Simulation summary

CoInPaS3 [Cmcm] was studied in r2SCAN, where its plasma frequency ωp equals 0.88 eV, its √⟨v_F²⟩ equals 1.73 ×10⁵ m/s, its ρ0λ product equals 120 ×10⁻¹⁶ Ω m², its minimum unscreened plasma frequency equals 0.28 eV, its highest plasma frequency ωp in any direction equals 1.39 eV and its resistivity–mean free path product along the best axis equals 50.3 ×10⁻¹⁶ Ω m².
Within r2SCAN, LiNiGa [P63/mmc] is found to have a plasma frequency ωp of 6.60 eV, a √⟨v_F²⟩ of 6.28 ×10⁵ m/s, a ρ0λ product of 7.72 ×10⁻¹⁶ Ω m², a minimum unscreened plasma frequency of 6.51 eV, a highest plasma frequency ωp in any direction of 6.79 eV and a resistivity–mean free path product along the best axis of 6.45 ×10⁻¹⁶ Ω m².
TiNb2Pd8 [C2/m, #12] was studied in r2SCAN, where its plasma frequency ωp equals 2.73 eV, its √⟨v_F²⟩ equals 2.78 ×10⁵ m/s, its ρ0λ product equals 20.7 ×10⁻¹⁶ Ω m², its minimum unscreened plasma frequency equals 2.31 eV, its highest plasma frequency ωp in any direction equals 3.04 eV and its resistivity–mean free path product along the best axis equals 18.0 ×10⁻¹⁶ Ω m².
Within r2SCAN, LaGaAl2 [Ama2, #40] is found to have a plasma frequency ωp of 3.43 eV, a √⟨v_F²⟩ of 5.40 ×10⁵ m/s, a ρ0λ product of 24.4 ×10⁻¹⁶ Ω m², a minimum unscreened plasma frequency of 2.68 eV, a highest plasma frequency ωp in any direction of 4.54 eV and a resistivity–mean free path product along the best axis of 14.2 ×10⁻¹⁶ Ω m².
TiCoRhIr [Pmmm] was studied in r2SCAN, where its plasma frequency ωp equals 4.42 eV, its √⟨v_F²⟩ equals 3.90 ×10⁵ m/s, its ρ0λ product equals 10.4 ×10⁻¹⁶ Ω m², its minimum unscreened plasma frequency equals 2.98 eV, its highest plasma frequency ωp in any direction equals 5.26 eV and its resistivity–mean free path product along the best axis equals 7.33 ×10⁻¹⁶ Ω m².
Within r²SCAN+rVV10, Ta2PtSe4S2 [C2/m, #12] is found to have a plasma frequency ωp of 2.31 eV, a √⟨v_F²⟩ of 5.79 ×10⁵ m/s, a ρ0λ product of 55.6 ×10⁻¹⁶ Ω m², a minimum unscreened plasma frequency of 0.32 eV, a highest plasma frequency ωp in any direction of 3.87 eV and a resistivity–mean free path product along the best axis of 20.3 ×10⁻¹⁶ Ω m².
Within r2SCAN, YGa6Al [P4/mmm, #123] is found to have a plasma frequency ωp of 6.50 eV, a √⟨v_F²⟩ of 8.97 ×10⁵ m/s, a ρ0λ product of 11.2 ×10⁻¹⁶ Ω m², a minimum unscreened plasma frequency of 6.26 eV, a highest plasma frequency ωp in any direction of 6.94 eV and a resistivity–mean free path product along the best axis of 9.85 ×10⁻¹⁶ Ω m².
Sc2Pt2GaAl3 [Cm] was studied in r2SCAN, where its plasma frequency ωp equals 3.99 eV, its √⟨v_F²⟩ equals 5.48 ×10⁵ m/s, its ρ0λ product equals 18.1 ×10⁻¹⁶ Ω m², its minimum unscreened plasma frequency equals 2.97 eV, its highest plasma frequency ωp in any direction equals 4.93 eV and its resistivity–mean free path product along the best axis equals 12.0 ×10⁻¹⁶ Ω m².
Ca6AuGa5 [Cmmm, #65] was studied in r2SCAN, where its plasma frequency ωp equals 5.07 eV, its √⟨v_F²⟩ equals 7.28 ×10⁵ m/s, its ρ0λ product equals 15.1 ×10⁻¹⁶ Ω m², its minimum unscreened plasma frequency equals 4.81 eV, its highest plasma frequency ωp in any direction equals 5.23 eV and its resistivity–mean free path product along the best axis equals 13.9 ×10⁻¹⁶ Ω m².
Within r2SCAN, La2Mg4RuAg [Amm2, #38] is found to have a plasma frequency ωp of 3.06 eV, a √⟨v_F²⟩ of 3.46 ×10⁵ m/s, a ρ0λ product of 20.0 ×10⁻¹⁶ Ω m², a minimum unscreened plasma frequency of 2.20 eV, a highest plasma frequency ωp in any direction of 3.82 eV and a resistivity–mean free path product along the best axis of 13.3 ×10⁻¹⁶ Ω m².
Y3Rh2Pt [P4/mmm] was studied in r2SCAN, where its plasma frequency ωp equals 4.96 eV, its √⟨v_F²⟩ equals 5.93 ×10⁵ m/s, its ρ0λ product equals 13.8 ×10⁻¹⁶ Ω m², its minimum unscreened plasma frequency equals 4.41 eV, its highest plasma frequency ωp in any direction equals 5.89 eV and its resistivity–mean free path product along the best axis equals 11.3 ×10⁻¹⁶ Ω m².
Within r2SCAN, Pt7Ga2Sn [I4/mmm, #139] is found to have a plasma frequency ωp of 3.43 eV, a √⟨v_F²⟩ of 5.37 ×10⁵ m/s, a ρ0λ product of 24.7 ×10⁻¹⁶ Ω m², a minimum unscreened plasma frequency of 2.74 eV, a highest plasma frequency ωp in any direction of 3.73 eV and a resistivity–mean free path product along the best axis of 21.1 ×10⁻¹⁶ Ω m².